[DFT (r2SCAN)] SrTiGeO₅ (space group P2₁/c): one-dimensional rms displacement of Sr atoms at 0 K = 0.042 Å, one-dimensional rms displacement of Ti atoms at 0 K = 0.040 Å, one-dimensional rms displacement of Ge atoms at 0 K = 0.034 Å, one-dimensional rms displacement of O atoms at 0 K = 0.057 Å
[r2SCAN+rVV10] LiAuI₄ (space group P2₁/c): one-dimensional rms displacement of Li atoms at 0 K = 0.116 Å, one-dimensional rms displacement of Au atoms at 0 K = 0.038 Å, one-dimensional rms displacement of I atoms at 0 K = 0.047 Å
[DFT (r2SCAN)] K₃Tb(PO₄)₂ (space group P2₁/m): one-dimensional rms displacement of K atoms at 0 K = 0.058 Å, one-dimensional rms displacement of Tb atoms at 0 K = 0.032 Å, one-dimensional rms displacement of P atoms at 0 K = 0.041 Å, one-dimensional rms displacement of O atoms at 0 K = 0.062 Å